Calculated properties

With r²SCAN+rVV10, we obtain for Ra3BiN (Pm-3m) a net magnetic moment of 0.00 μB per formula unit.
With r²SCAN+rVV10, we obtain for orthorhombic Tl₂AgAsS₄ (Fddd, No. 70) a net magnetic moment of 0.00 μB/formula unit.